crystal	symmetry	measured	method	remark	result
radium manganese nitride Ra₃MnN₃	P6₃/m	-	r²SCAN+rVV10	One compound that might be among its lowest competing phases, Ra8Mn3N9 (structure by analogy, space group P2_1/c, with 80 atoms in its primitive cell), went uncalculated, so the energy above the hull may be too low	hull distance 0.0 meV atom⁻¹
LaYSb₂O₈	I4̄	-	r²SCAN	-	hull distance 69 meV atom⁻¹; atomisation energy per atom 5.52 eV per atom; theoretical density 6.16 g/cm³; heat of formation with spin-orbit effects included -2.530 eV per atom
NaY(PO₄)F	C2/m	-	r²SCAN	-	hull distance 2 meV atom⁻¹; atomisation energy per atom 5.81 eV per atom; theoretical density 3.90 g/cm³
cerium gallium oxide CeGaO₃	Pnma	CeGaO3 (perovskite): density 7.333 g/cm³ (from unit-cell volume)	r²SCAN+U	-	hull distance 0.0 meV atom⁻¹; theoretical density 7.31 g/cm³